orthorhombic CaPtGa4 intermetallic in #63 was studied in r2SCAN+rVV10, where its unit cell volume (24 atoms) equals 436.8 Å³ and its volume per atom equals 18.20 Å³.
zinc-blende GaN in F-43m was studied in r2SCAN, where its unit cell volume (Z = 4) equals 91.51 Å³.